DFT results

Calculations on AlGa$_{3}$N$_{4}$ (Pmm2, orthorhombic) with LDA yield a unit cell volume (8 atoms) of 98.87 Å³.
With SevenNet-l3i5+D3(BJ) (machine-learned potential), we obtain for MgGeO$_{3}$ (P4mm, tetragonal) a volume of the conventional unit cell of 57.41 Å³ and a number of formula units Z of 1.
Calculations on In$_{3}$AsSb$_{2}$ (P3m1, trigonal) with PBEsol yield a volume of the conventional unit cell (6 atoms) of 194.9 Å³ and a volume per atom of 32.49 Å³.
Calculations on L10 VRh with PBEsol yield a unit cell volume (2 atoms) of 26.38 Å³.
Calculations on Zn2Fe(PO4)2 (P21/c) with r²SCAN+U yield a conventional cell volume (26 atoms) of 326.0 Å³.
With PET-OMat-S (machine-learned potential), we obtain for Ba$_{2}$SeTe (P4/mmm, tetragonal) a unit cell volume of 164.5 Å³, a number of formula units Z of 1 and a volume per atom of 41.13 Å³.
Calculations on ZrVF$_{6}$ (Fm$\bar{3}$m, cubic) with r2SCAN yield a unit cell volume of 540.7 Å³ and a number of formula units Z of 4.
With r2SCAN, we obtain for VCo2Ga3 (P4/mmm) a unit-cell volume (Z = 1) of 73.67 Å³.
With r2SCAN, we obtain for Li2PtH3 (Immm) a volume of the conventional unit cell of 110.2 Å³ and a number of atoms in the cell of 12.
With r²SCAN+U, we obtain for LiNi$_{3}$O$_{4}$ (C2/m, monoclinic) a volume of the conventional unit cell of 282.2 Å³, a number of formula units Z of 4 and a volume per atom of 8.820 Å³.
With r2SCAN, we obtain for AgGaGeS3Se (#1) a volume of the conventional unit cell (Z = 1) of 165.0 Å³.
With r2SCAN, we obtain for Ta$_{3}$C (C2/m, monoclinic) a cell volume of 121.3 Å³ and a number of atoms in the cell of 8.